{"compound": "Ga3TeSe2", "space_group": "Cm", "method": "MACE-MPA-0+D3(BJ) (machine-learned potential)", "unit-cell volume (24 atoms) [Å³]": 624.9}
{"compound": "cubic SrCaRuTaO6", "space_group": "F-43m, #216", "method": "PET-OMat-S (machine-learned potential)", "cell volume V (40 atoms) [Å³]": 507.0}
{"compound": "B2 RuAl", "space_group": "Pm-3m", "method": "PBEsol", "unit-cell volume [Å³]": 26.36, "number of atoms in the cell": 2}
{"compound": "orthorhombic Hg2BeTe3", "space_group": "Cmc21, #36", "method": "r²SCAN+rVV10", "unit cell volume (24 atoms) [Å³]": 715.9, "volume per atom [Å³]": 29.83}
{"compound": "Mg2SSe", "space_group": "P-4m2", "method": "r2SCAN", "cell volume V [Å³]": 97.28, "number of formula units Z": 1}
{"compound": "tetragonal Sr4MnRe3Si4", "space_group": "I-42m, #121", "method": "PBEsol", "remark": "not the ground state", "conventional cell volume [Å³]": 554.8, "number of formula units Z": 2}
{"compound": "tetragonal Cs2LiGaF6", "space_group": "P4/nmm, #129", "method": "r2SCAN", "unit cell volume [Å³]": 316.6, "number of atoms in the cell": 20, "volume per atom [Å³]": 15.83}
{"compound": "orthorhombic Hf3ZrO8", "space_group": "Amm2, #38", "method": "PBEsol", "unit cell volume [Å³]": 260.8, "number of formula units Z": 2}
{"compound": "orthorhombic TaCuAl", "space_group": "Amm2, #38", "method": "EAM (force field)", "volume of the conventional unit cell [Å³]": 364.9, "number of atoms in the cell": 24, "volume per atom [Å³]": 15.20}
{"compound": "NbRuC", "space_group": "P3m1", "method": "BEEF-vdW", "unit cell volume [Å³]": 39.05, "number of formula units Z": 1, "volume per atom [Å³]": 13.02}
{"compound": "tetragonal IrCo2Ni2", "space_group": "P4/n, #85", "method": "PBEsol", "cell volume V [Å³]": 222.3, "number of atoms in the cell": 20}
{"compound": "orthorhombic tantalum diselenide", "space_group": "Fmm2, #42", "method": "r²SCAN+D3(BJ)", "cell volume [Å³]": 268.3, "number of formula units Z": 4, "volume per atom [Å³]": 22.36}